1. GaBNP in P3m1, +3.6% isotropic strain within the (0001) plane: DFT-PBEsol transverse wave speed c<sub>T</sub> in a polycrystalline solid 5.080 km/s, θ<sub>D</sub> from the mean sound velocity 717.6 K
2. Na<sub>8</sub>S<sub>3</sub>O in Pm-3m: DFT-PBE transverse wave speed c<sub>T</sub> in a polycrystalline solid 2.914 km/s, θ<sub>D</sub> from the mean sound velocity 348.4 K
3. Ru-Pd compound Ru<sub>3</sub>Pd in Pm-3m: PET-OMAD-S (machine-learned potential) transverse wave speed c<sub>T</sub> in a polycrystalline solid 3.670 km/s, θ<sub>D</sub> from the mean sound velocity 508.6 K
4. calcium cadmium oxide CaCdO<sub>2</sub> in P4/mmm: PET-OMAD-S (machine-learned potential) transverse wave speed c<sub>T</sub> in a polycrystalline solid 3.311 km/s, θ<sub>D</sub> from the mean sound velocity 464.5 K
5. ZnCd3S4 in P-43m: DFT-PBEsol transverse wave speed c<sub>T</sub> in a polycrystalline solid 2.099 km/s, θ<sub>D</sub> from the mean sound velocity 246.2 K
6. NbAsP in Cm: PET-OMAD-S (machine-learned potential) transverse wave speed c<sub>T</sub> in a polycrystalline solid 3.515 km/s, θ<sub>D</sub> from the mean sound velocity 454.4 K
7. Ag2InGaTe4 in I-4: DFT-PBEsol transverse wave speed c<sub>T</sub> in a polycrystalline solid 1.637 km/s, θ<sub>D</sub> from the mean sound velocity 173.6 K
8. cesium potassium iodide Cs<sub>3</sub>KI<sub>4</sub> in Pm-3m: PET-OMAD-S (machine-learned potential) transverse wave speed c<sub>T</sub> in a polycrystalline solid 1.048 km/s, θ<sub>D</sub> from the mean sound velocity 92.84 K
9. D022 TaAl3 in I4/mmm: DFT-PBEsol transverse wave speed c<sub>T</sub> in a polycrystalline solid 3.962 km/s, θ<sub>D</sub> from the mean sound velocity 520.6 K
10. yttrium lutetium nickel antimonide Y<sub>3</sub>LuNi<sub>4</sub>Sb<sub>4</sub> in P-43m: DFT-PBEsol transverse wave speed c<sub>T</sub> in a polycrystalline solid 2.829 km/s, θ<sub>D</sub> from the mean sound velocity 342.3 K
11. cesium potassium lanthanum sulfide Cs<sub>2</sub>KLa<sub>3</sub>S<sub>6</sub> in C2/m: DFT-PBEsol transverse wave speed c<sub>T</sub> in a polycrystalline solid 2.290 km/s, θ<sub>D</sub> from the mean sound velocity 242.5 K
12. cubic cadmium(II) sulfide in F-43m: DFT-PBE transverse wave speed c<sub>T</sub> in a polycrystalline solid 1.949 km/s, θ<sub>D</sub> from the mean sound velocity 220.2 K [lab value: CdS (P63mc): transverse speed of sound = 1.79 km/s, Debye temperature = 215 K (from elastic constants, low-temperature limit, T = 0)]
13. BeZn3Te4 in P-43m: DFT-PBEsol transverse wave speed c<sub>T</sub> in a polycrystalline solid 2.205 km/s, θ<sub>D</sub> from the mean sound velocity 245.7 K
14. B2NP in P3m1, +1.8% shear strain between [11-20] and [1-100]: DFT-PBEsol transverse wave speed c<sub>T</sub> in a polycrystalline solid 7.742 km/s, θ<sub>D</sub> from the mean sound velocity 1233 K
15. Zn<sub>2</sub>SSe in P-4m2, +3% isotropic strain within the (001) plane: DFT-PBEsol transverse wave speed c<sub>T</sub> in a polycrystalline solid 2.545 km/s, θ<sub>D</sub> from the mean sound velocity 306.0 K
16. indium gallium aluminum phosphide InGa<sub>2</sub>AlP<sub>4</sub> in P-4m2: DFT-PBEsol transverse wave speed c<sub>T</sub> in a polycrystalline solid 3.375 km/s, θ<sub>D</sub> from the mean sound velocity 402.3 K